Compound, Space group, Theory, Result
B3HfLaO10Si, "Pc, monoclinic", HSE06, volume of the conventional unit cell (Z = 2) 317.1 Å³
AgCo3Ni2Ta2, "Cmmm, orthorhombic", r2SCAN, volume of the conventional unit cell 202.3 Å³; number of formula units Z 2
NiTe, R3m, PBEsol, "volume of the conventional unit cell (hexagonal axes, Z = 9) 332.7 Å³; volume per atom 18.48 Å³"
CuInS4Y2, "Cmcm, orthorhombic", r2SCAN, volume of the conventional unit cell (32 atoms) 728.3 Å³; volume per atom 22.76 Å³
Ca2Mg4Te3S3, C2/m, PET-OMAD-S (machine-learned potential), volume of the conventional unit cell (24 atoms) 563.0 Å³; volume per atom 23.46 Å³
Al2GaSb3, "P3m1, trigonal", LDA, volume of the conventional unit cell 169.1 Å³; number of formula units Z 1; volume per atom 28.19 Å³
CeZr3O8, Pm-3m, r2SCAN, volume of the conventional unit cell 138.8 Å³; number of atoms in the cell 12; volume per atom 11.56 Å³
beryllium oxide, "P6_3/m, hexagonal", MS-B86bl, volume of the conventional unit cell (12 atoms) 99.98 Å³
stannite Cu2HgSnSe4, I-42m, PBEsol, volume of the conventional unit cell 386.1 Å³; number of formula units Z 2
C8H12Br4Se, "P-1, triclinic", r2SCAN+rVV10, volume of the conventional unit cell 608.0 Å³; number of atoms in the cell 50
InPd3, "Pm-3m, cubic", MACE-MPA-0 (machine-learned potential), volume of the conventional unit cell 67.20 Å³; number of formula units Z 1
Bi3Sb2Se, "C2/m, monoclinic", PET-OMat-S (machine-learned potential), volume of the conventional unit cell (Z = 2) 378.4 Å³
CaIr2ScTa, "I-4m2, tetragonal", PBEsol, volume of the conventional unit cell 205.0 Å³; number of atoms in the cell 10; volume per atom 20.50 Å³
AlGaN3Sc, "Imm2, orthorhombic", MACE-MPA-0 (machine-learned potential), volume of the conventional unit cell 119.8 Å³; number of formula units Z 2
MnBe, Pm-3m, PBEsol, volume of the conventional unit cell 19.20 Å³; number of atoms in the cell 2
ullmannite-type IrSbSe, -, r2SCAN+rVV10, volume of the conventional unit cell 239.2 Å³; number of formula units Z 4